DFT results

V$_6$CuNi in Pm$\bar{3}$, No. 200 was studied in DFT-HSE06, where its mean atomic volume equals 12.5 A^3/atom.

Within r2SCAN+rVV10 shifted to the HSE06 gap, C$_8$H$_7$N$_3$O$_3$S in P$\bar{1}$, No. 2 is found to have a n (λ = 589 nm, E at 28° to a) of 1.64, a refractive index at 589 nm at 21° to the c axis of 1.84 and a refractive index at 589 nm in a direction 20° from the b axis of 2.00.

Within DFT-r2SCAN, the (10$\bar{1}$) face of Cs$_{12}$TiSn$_3$Te$_{12}$ in P1, No. 1 is found to have an E$_{surf}$ of 0.18 J m-2.

C$_{10}$H$_6$F$_4$I$_2$N$_2$S in P$\bar{1}$, No. 2 was studied in DFT-HSE06, where its calculated minimum direct band gap equals 3.16 eV, its calculated E$_g$^SOC equals 3.18 eV and its calculated min. direct gap (incl. SOC) equals 3.18 eV.

Within r2SCAN+rVV10 shifted to the HSE06 gap, Sr$_4$SBr$_6$ in P4$_2$/nmc, No. 137 is found to have an ordinary refractive index at 589 nm of 1.85 and a refractive index along the c axis at 589 nm of 1.84.

Within PET-OMat-S (machine-learned potential), a neutral Te vacancy in Zr2BTe in P63/mmc (32-atom cell, from the pure elements) is found to have a ΔE$_f$ of 3.11 eV.

the BP(110)/HfSiO$_4$(101) interface was studied in r2SCAN+rVV10, where its work per unit area to separate the interface into two free surfaces equals 0.82 J m-2, its shortest film–substrate distance equals 1.61 Å and its interfacial dipole equals 2.24 eV.

Si$_\text{V}$ in V$_2$O$_5$ in Cc, No. 9 (Wyckoff position 4a (0, 0.13, 0)) was studied in DD-RSH-CAM (remark: further charges may be stable), where its ε(0/−) − E$_v$ equals 1.64 eV and its E$_c$ − ε(0/−) equals 2.58 eV.

paradamite (Zn$_2$(AsO$_4$)(OH)) (T/K = 300) was studied in DFT-r2SCAN, where its phononic part of the thermal conductivity for heat flow along the crystallographic a axis equals 3.2 W m⁻¹ K⁻¹, its lattice contribution to the b-axis thermal conductivity equals 3.6 W m⁻¹ K⁻¹ and its lattice thermal conductivity along the c axis equals 2.6 W m⁻¹ K⁻¹.

IrAgZn2 in P4/mmm was studied in DFT-r2SCAN, where its principal EFG component V$_{zz}$ at the Ag site equals 9.42 ×10²¹ V/m², its η$_Q$(Ag) equals 0.00, its principal EFG component V$_{zz}$ at the Zn site equals 6.52 ×10²¹ V/m², its η$_Q$(Zn) equals 0.73, its unsigned quadrupole coupling constant (QCC) of Zn equals 19.2 MHz and its frequency of the uppermost Zn NQR line equals 5.32 MHz.

ordered In$_{0.2}$Al$_{0.8}$As$_{0.2}$Sb$_{0.8}$ in R3m, No. 160 was studied in DFT-PBEsol, where its bulk modulus K equals 53 GPa.

Within MACE-MPA-0 (machine-learned potential), NbPd in P2/m is found to have a wavenumber of the lowest-lying optical phonon at the Brillouin zone centre (negative if imaginary) of 64.35 cm⁻¹.